Computed values

## Cd2Zn3Se5 in I-4m2
LDA results
cell volume V (20 atoms): 479.5 Å³

## rhombohedral ZnSe in R3m, rhombohedral
HSE06 results
cell volume V (hexagonal axes): 556.1 Å³
number of formula units Z: 12
volume per atom: 23.17 Å³

## kesterite ZnCu<sub>2</sub>SiSe<sub>4</sub>
PBEsol results
cell volume V (16 atoms): 333.6 Å³

## hexagonal Bi<sub>2</sub>AgNa<sub>5</sub> in P-6m2, hexagonal
r2SCAN results
cell volume V: 228.6 Å³
number of formula units Z: 1

## monoclinic SnTeS in P2<sub>1</sub>/c, monoclinic
r²SCAN+rVV10 results
cell volume V: 397.4 Å³
number of atoms in the cell: 12

## rhombohedral GaIn<sub>2</sub>LuO<sub>6</sub> in R3, rhombohedral
MACE-MPA-0+D3(BJ) (machine-learned potential) results
cell volume V (hexagonal axes): 366.2 Å³
number of formula units Z: 3

## NbGe2 in P6222
PBE results
cell volume V (9 atoms): 147.6 Å³
volume per atom: 16.40 Å³

## rhombohedral CsSbSTe in R3m, rhombohedral
PBEsol0+SOC results
cell volume V (hexagonal axes, 12 atoms): 391.7 Å³
volume per atom: 32.64 Å³

## Cs3Re3S4I4 in Fm-3m
r²SCAN+rVV10 results
cell volume V: 3941 Å³
number of atoms in the cell: 112

## fergusonite NbTbO<sub>4</sub>
r2SCAN results
cell volume V: 298.1 Å³
number of formula units Z: 4

## monoclinic ZrSnTiSe<sub>6</sub> in Cm, monoclinic
PBE+D3(BJ) results
cell volume V (18 atoms): 427.4 Å³

## orthorhombic WCr<sub>2</sub>AlO<sub>8</sub> in Imm2, orthorhombic
r²SCAN+U results
cell volume V: 237.8 Å³
number of formula units Z: 2
volume per atom: 9.910 Å³

## HfSnSe4 in P-3m1
LDA results
cell volume V: 144.9 Å³
number of formula units Z: 1
volume per atom: 24.15 Å³

## hexagonal SnNb<sub>3</sub>S<sub>6</sub> in P6<sub>3</sub>22, hexagonal
MACE-MPA-0 (machine-learned potential) results
cell volume V (Z = 2): 433.2 Å³

## tetragonal Ti<sub>2</sub>HfN<sub>3</sub> in I4/mmm, tetragonal
PBE results
cell volume V (12 atoms): 125.4 Å³

## tetragonal SnLa<sub>2</sub>O<sub>2</sub> in I4/mmm, tetragonal
r2SCAN results
cell volume V: 239.4 Å³
number of formula units Z: 2